Ba₂₃AgW₇TcO₄₈ (space group No. 216) by HSEsol → calculated energy band gap 1.89 eV